First-principles data

trigonal InGaAlP3 [P3m1]
functional: vdW-DF-cx
calculated minimum direct energy gap: 1.068 eV

SnGe2SeTe2 [I4/mmm]
functional: HSE
calculated minimum direct energy gap: 0.340 eV

monoclinic PbCdSSe [Cm], on the lattice of PbHgSSe
functional: GGA-PBEsol
calculated minimum direct energy gap: 1.095 eV

orthorhombic CaIn2O4 [Cmcm]
functional: HSE
calculated minimum direct energy gap: 3.360 eV
expt.: CaIn2O4 (Pnma): band gap 3.2 eV (powder, approximate, RuO2-loaded photocatalyst)

defect pyrochlore NaTaO3
functional: HSE06@PBE
calculated minimum direct energy gap: 4.627 eV
expt.: NaTaO3 (orthorhombic perovskite, Pnma): band gap 4.0 eV

SrTa2O6 [P-31m], +2.4% biaxial strain in the (10-10) plane, other dimensions held
functional: MS0
calculated minimum direct energy gap: 4.693 eV
expt.: unstrained SrTa2O6 (orthorhombic, Pnma): band gap 4.4 eV

monoclinic NaGaBr3 [C2/m]
functional: DD-r2SCANH
calculated minimum direct energy gap: 5.930 eV

trigonal MgZn5Se2Te4 [P3m1], -2.4% biaxial strain in the (0001) plane
functional: HSE
calculated minimum direct energy gap: 1.568 eV
hole effective mass (harmonic mean over directions): 0.352 m0
strain energy: 10.71 meV atom⁻¹
average in-plane stress (tensile positive): -2.557 GPa

ScCsMo2O8 [P-3m1]
functional: HSE
calculated minimum direct energy gap: 5.317 eV

trigonal BaPtSeO6 [P312]
functional: MS1
calculated minimum direct energy gap: 2.400 eV

RbAg2PS4 [I-42m], on the lattice of KAg2PS4
functional: DFT-LDA
calculated minimum direct energy gap: 1.615 eV

tetragonal Mg6ZnO7 [I4/mmm], +2.4% biaxial strain in the (110) plane
functional: HSE
calculated minimum direct energy gap: 5.178 eV